{"formula": "AlP", "sg": "P4_2/mnm", "xc": "r²SCAN+rVV10", "bulk modulus [GPa]": 83, "expt.": "AlP (F-43m): bulk modulus = 95 GPa"}